Calculated properties

Formula	Space group	System	Theory	Remark	Binding energy E_b for Al_{Zr}^+ + Cl_{O}^3+ ⇌ (Al_{Zr}–Cl_{O})^4+ (energy cost of separating the pair) [eV]
monoclinic ZrO2	P21/c, no. 14	O-site Cl neighboring Zr-site Al	HSE06	the host may rearrange around Al_Zr–Cl_O(+4); the host may rearrange around Al_Zr(+1); the host may rearrange around Cl_O(+3)	2.04